monoclinic CsGaCl4 (cesium gallium chloride) (Cc, No. 9); optB86b-vdW; net magnetic moment per formula unit: 0.00 μB
RuAs (Pnma); r2SCAN; magnetic moment: 0.00 μB/formula unit
Cu2Ga2O5 (R3m); r2SCAN+D3(BJ) (remark: another spin order may be lower); total spin moment: 2.00 μB/formula unit
cubic intermetallic VCo2Al (Fm-3m, No. 225); SCAN+rVV10; total magnetic moment: 2.00 μB/formula unit
orthorhombic CaPtOF2 (Pmm2, No. 25); r2SCAN; magnetic moment: 0.00 μB per formula unit
trigonal Hf2VSe4Te2 (P3m1, No. 156); MGGAC (remark: another spin order may be lower); magnetic moment per formula unit: 1.26 μB
monoclinic CrTiO4 (chromium titanium oxide) (P21/c, No. 14); r2SCAN; magnetic moment: 2.00 μB per formula unit
hexagonal NbMnSi (niobium manganese silicide) (P-62m, No. 189); r2SCAN; magnetic moment: 0.00 μB per formula unit
trigonal Tl3Hf7TaSb4S24 (P312, No. 149); r2SCAN; total magnetic moment: 0.00 μB per formula unit
CaLa2YFe (P4/mmm); r2SCAN; net moment per formula unit: 0.00 μB
KTaF6 (P63/mmc); r2SCAN; net magnetic moment: 0.00 μB per formula unit
Mg2NCl (R-3m); r2SCAN; magnetic moment: 0.00 μB/formula unit
monoclinic intermetallic Ni7Cu2 (C2/m, No. 12); HSE06 (remark: doubtful: the cell isn't fully relaxed; another spin order may be lower); net moment: 5.92 μB/formula unit
orthorhombic CsMgAlF6 (cesium magnesium aluminum fluoride) (Imma, No. 74); r2SCAN; net moment: 0.00 μB/formula unit
hexagonal FeGe (P6/mmm); PBE+D3 (remark: in its own antiferromagnetic order); net magnetic moment: 0.00 μB/formula unit
monoclinic AgMgNiF6 (silver magnesium nickel fluoride) (C2/c, No. 15); r2SCAN+U; net moment per formula unit: 1.00 μB
tetragonal intermetallic MgFePd6 (P4/mmm, No. 123); PBEsol; magnetic moment: 4.05 μB/formula unit
La3PuO4Cl4 (Pmm2); r2SCAN; total spin moment: 5.00 μB/formula unit
monoclinic intermetallic Fe4CoNi (Pm, No. 6); PBEsol (remark: another spin order may be lower); magnetic moment: 12.22 μB/formula unit
monoclinic KNiCl3 (potassium nickel chloride) (C2/m, No. 12); r2SCAN (remark: another spin order may be lower); net magnetic moment: 2.0 μB/formula unit
TiV5C6 (C2/m); r2SCAN; magnetic moment: 0.00 μB/formula unit
V2IrCo (R-3m); PBEsol (remark: not the ground state); net moment: 0.00 μB per formula unit
monoclinic Cu2Br3Cl (C2/m, No. 12); r2SCAN+U+rVV10; total magnetic moment: 0.00 μB per formula unit
tetragonal RbSb2O5F (I41md, No. 109); r2SCAN+rVV10; magnetic moment per formula unit: 0.00 μB